monoclinic CaIn2Sn6 in No. 12
functional: r2SCAN
E above hull: 142 meV atom⁻¹
cohesive energy: 2.99 eV per atom
DOS at EF: 0.44 per eV per atom
γ_bare: 9.27 mJ/(mol K²)
mass density: 6.61 g/cm^3
formation enthalpy with spin-orbit coupling: -0.056 eV per atom

tetragonal Ca2Pd4GeSi3 in No. 115
functional: r2SCAN
E above hull: 51 meV atom⁻¹
cohesive energy: 4.59 eV per atom
DOS at EF: 0.43 per eV per atom
γ_bare: 10.2 mJ/(mol K²)
mass density: 6.19 g/cm^3

orthorhombic Mg8NiPt2 in No. 71
functional: r2SCAN
E above hull: 64 meV atom⁻¹
cohesive energy: 3.12 eV per atom
DOS at EF: 0.32 per eV per atom
γ_bare: 8.2 mJ/(mol K²)
mass density: 5.43 g/cm^3
formation enthalpy with spin-orbit coupling: -0.407 eV per atom

BaCaPtSi3 in Fmmm
functional: r2SCAN
E above hull: 44 meV atom⁻¹
cohesive energy: 4.73 eV per atom
DOS at EF: 0.38 per eV per atom
γ_bare: 5.46 mJ/(mol K²)
mass density: 5.38 g/cm^3
formation enthalpy with spin-orbit coupling: -0.758 eV per atom

Mg3Bi in Pm-3m
functional: r2SCAN
E above hull: 94 meV atom⁻¹
cohesive energy: 1.96 eV per atom
DOS at EF: 0.37 per eV per atom
γ_bare: 3.48 mJ/(mol K²)
mass density: 4.88 g/cm^3
formation enthalpy with spin-orbit coupling: -0.084 eV per atom

orthorhombic Fe3Ni3Pt2 in No. 47
functional: r2SCAN
E above hull: 2 meV atom⁻¹
cohesive energy: 5.16 eV per atom
DOS at EF: 0.54 per eV per atom
γ_bare: 10.16 mJ/(mol K²)
mass density: 12.25 g/cm^3
formation enthalpy with spin-orbit coupling: -0.239 eV per atom

orthorhombic Ta3Ru in No. 63
functional: r2SCAN
E above hull: 38 meV atom⁻¹
cohesive energy: 7.82 eV per atom
DOS at EF: 0.46 per eV per atom
γ_bare: 4.28 mJ/(mol K²)
mass density: 16 g/cm^3
formation enthalpy with spin-orbit coupling: -0.282 eV per atom

HfCuIn2 in P4/mmm
functional: r2SCAN
E above hull: 65 meV atom⁻¹
cohesive energy: 3.92 eV per atom
DOS at EF: 0.31 per eV per atom
γ_bare: 2.96 mJ/(mol K²)
mass density: 10.28 g/cm^3
formation enthalpy with spin-orbit coupling: -0.158 eV per atom